Calculated properties

[GFN1-xTB (tight binding)] SiGe (Cm, no. 8): cell volume V = 277.1 Å³, number of formula units Z = 6
[r²SCAN] Sc₂InN₃ (I4/mmm, no. 139): volume of the unit cell = 142.8 Å³, number of formula units Z = 2
[GGA-PBEsol] ScPtAg (P21/m): unit cell volume (Z = 2) = 104.8 Å³
[r²SCAN] Rb₄RhO₄ (C2/m, no. 12): unit-cell volume = 380.6 Å³, number of atoms in the cell = 18, volume per atom = 21.15 Å³
[GGA-PBEsol] Ba2SnNbO6 (P4/mmm): volume of the unit cell (10 atoms) = 141.3 Å³, volume per atom = 14.13 Å³
[r²SCAN] TiTa₅ (P2₁/m, no. 11): volume of the unit cell = 214.4 Å³, number of atoms in the cell = 12, volume per atom = 17.87 Å³
[DFT-LDA] fcc palladium: conventional cell volume = 56.74 Å³, number of atoms in the cell = 4, volume per atom = 14.18 Å³
[r²SCAN] CaSiF₆ (calcium silicofluoride) (Fm-3m, no. 225): cell volume V = 486.7 Å³, number of atoms in the cell = 32